Simulation summary

crystal & space group & system & theory & remark & result & lab value \\
\hline
Al$_2$Pt$_3$Si$_4$ & P$\bar{3}$m1 & - & r²SCAN & - & shear modulus of elasticity 36 GPa; Young's modulus (Y) 102 GPa & - \\
ordered W$_{0.25}$Mo$_{0.75}$ & Cmcm & - & r²SCAN & - & avg. Bader vol. (W) 16.8 Å3; avg. Bader vol. (Mo) 15.3 Å3 & - \\
Ga$_4$In$_5$Ag & P4/mmm & - & r²SCAN & - & real part of the dielectric function at 633 nm -46; imaginary part of the dielectric function at 633 nm 19 & - \\
4H-SiC & P6$_3$mc & aluminum–vacancy defect pair (Al$_\text{Si}$–V$_\text{Si}$) & HSE06 & Al_Si–v_Si(+1) can rearrange into a lower defect; Al_Si–v_Si(0) can rearrange into a lower defect; Al_Si–v_Si can rearrange into a lower defect; at or just beyond a band edge in HSE06 & ε(+/0) − E$_v$ -0.03 eV; E$_c$ − ε(+/0) 3.17 eV & - \\
Sr$_3$Se$_2$O$_6$I$_2$ & C2 & - & r²SCAN & - & energy above the ground-state hull 0.0 meV per atom; E$_{coh}$ per atom 4.37 eV per atom; ρ 4.57 g/cc; E$_{form}$ (SOC) -2.055 eV per atom & - \\
HgCaO$_2$ & R$\bar{3}$m & T = 600 K & r²SCAN & - & phonon frequency at which cumulative κ$_{lat}$ reaches 50% of the total 62 cm^-1; phonon frequency at which cumulative κ$_{lat}$ reaches 90% of the total 197 cm^-1 & - \\
Sr3YSi4 & Cm & - & r²SCAN & - & mean atomic volume 26.0 Å^3/atom & - \\
Sn$_2$NbCa$_3$O$_9$ & P$\bar{3}$m1 & - & HSE06 & doubtful: the run may have ended in a false, metastable or unconverged electronic or spin state; without LO-TO splitting & maximum zone-center phonon frequency (no LO-TO splitting) 866 cm^-1 & - \\
non-crystalline silicon boron germanium oxide (Si$_{0.5}$B$_{0.39}$Ge$_{0.11}$O$_{1.805}$) & - & - & r2SCAN+rVV10 & a learned potential made the glass; the cells have voids & harmonic lattice specific heat C$_V$ at 100 K 0.277 J/(g K); harmonic lattice specific heat C$_V$ at 150 K 0.415 J/(g K); harmonic lattice specific heat C$_V$ at 200 K 0.533 J/(g K); harmonic lattice specific heat C$_V$ at 250 K 0.636 J/(g K); harmonic lattice specific heat C$_V$ at 300 K 0.724 J/(g K); harmonic lattice specific heat C$_V$ at 400 K 0.863 J/(g K) & - \\
zinc-blende GaAs & F-43m & - & HSE06 & - & theoretical band-gap energy 1.43 eV & band gap 1.43 eV (sphalerite, at Γ) \\
In$_2$CuRh$_4$Fe & P4/mmm & - & r²SCAN & - & Fe 3d PDOS per atom integrated over occupied states 6.3; occupied Fe 3d band centre relative to E$_F$ -3.87 eV; Rh 4d PDOS per atom integrated over occupied states 8.5; occupied Rh 4d band centre relative to E$_F$ -2.25 eV; Cu 3d PDOS per atom integrated over occupied states 9.7; occupied Cu 3d band centre relative to E$_F$ -2.19 eV & - \\
olivine ScLiGeO$_4$ & - & hole transport & HSE06+SOC & - & S at carrier concentration 1e+18 cm⁻³ and T = 600 K 769 μV K⁻¹; S at carrier concentration 1e+19 cm⁻³ and T = 600 K 571 μV K⁻¹; S at carrier concentration 1e+20 cm⁻³ and T = 600 K 373 μV K⁻¹; S at carrier concentration 1e+21 cm⁻³ and T = 600 K 183 μV K⁻¹ & - \\
MoSn$_7$Ag$_{16}$Se$_{16}$S$_8$ & Pm & - & r2SCAN+rVV10 & - & theoretical band-gap energy 0.00 eV & - \\
PbGe4O10 & Pnnm & - & r2SCAN+rVV10 & - & mean atomic volume 10.0 Å^3/atom & - \\
HfCo3Ga2 & Cmmm & - & r²SCAN & - & maximum sphere-projected spin moment 1.08 μ_B & - \\
IrZn2 & I4/mmm & - & r²SCAN & - & mean atomic volume 13.6 Å^3/atom & - \\
Sc$_2$Y$_2$O & P4/mmm & - & PBEsol & - & minimum optical phonon frequency ω$_{min}$ at the Γ point (imaginary modes negative) 128.6 cm^-1; e-ph resistivity at 300 K (I ∥ ab) 46.71 uOhm cm; phonon-limited electrical resistivity ρ$_c$ at 300 K 40.58 uOhm cm; electron-phonon coupling constant λ 0.473; average distance an electron travels between collisions at 300 K 3.154 nm & - \\
monolayer WSi2N4 on Co(10-10) & - & - & r2SCAN+rVV10 with HSE06 band edges & this method failed a lab check: a barrier's change between two contacts, against spectra & n-type SBH 0.548 eV; p-type SBH 2.146 eV & - \\
SrAs$_2$O$_6$ & P6$_3$/mcm & - & r²SCAN & - & average Sr vibrational frequency ω$_{av}$ 140 cm^-1; average As vibrational frequency ω$_{av}$ 320 cm^-1; average O vibrational frequency ω$_{av}$ 506 cm^-1 & - \\
CaBiCrO5 & P21/c & - & r2SCAN+U & - & B/G ratio 2.06; longitudinal wave speed c$_L$ 4.30 km s⁻¹; transverse acoustic velocity 2.33 km s⁻¹; average speed of sound 2.60 km s⁻¹; Debye temperature 308 K; minimum lattice thermal conductivity 0.79 W/m·K & - \\
Ti$_4$Sc$_2$O$_{11}$ & Cc & - & r²SCAN & - & shear modulus of elasticity 79 GPa; Young's modulus (Y) 205 GPa & - \\
V$_5$NbC$_3$ (10$\bar{1}$) & C2/m & - & r²SCAN & - & work function φ 3.34 eV & - \\
WMgYLiN$_4$ & Pna2$_1$ & - & r²SCAN & - & magnetic moment per atom 0.00 μ_B/atom & - \\
Cr$_2$O$_5$ & P2$_1$2$_1$2$_1$ & - & r2SCAN+U & - & Cr–O nearest-neighbor distance 1.63 Å & - \\
Zr6RuPd & I4/mmm & - & r²SCAN & - & real part of the dielectric function at 633 nm -8.2; imaginary part of the dielectric function at 633 nm 27 & - \\
InS & R3m & - & r2SCAN+rVV10 & - & formation energy from the elements -0.69 eV per atom & InS (Pnnm): formation enthalpy -138.1 kJ/mol (298.15 K) \\
AlPd$_2$La$_2$ & P4/mbm & - & r²SCAN & - & ρλ along the worst axis 19.5 ×10⁻¹⁶ Ω m² & - \\
Te$_2$SO$_7$ & Pmn2$_1$ & O 1s core-level photoemission & HSE06 & - & binding energy relative to the valence band maximum 528.14 eV & - \\
Tl3YNp2Se6 & C2/m & - & r2SCAN+rVV10 & - & EFG tensor eigenvalue V$_{zz}$ for Y 0.88 ×10²¹ V/m²; η of the EFG at Y 0.35 & - \\
GaHg$_2$CuSe$_4$ & I$\bar{4}$2m & - & r2SCAN+rVV10 & - & real part of the dielectric function at 633 nm 10; imaginary part of the dielectric function at 633 nm 9.3 & - \\
RuRhNi2 & I-4m2 & - & HSE06 & - & theoretical band-gap energy 0.00 eV & - \\
CoAuCuBi3 & P-3m1 & - & PBEsol & - & mean atomic volume 21.3 Å^3/atom & - \\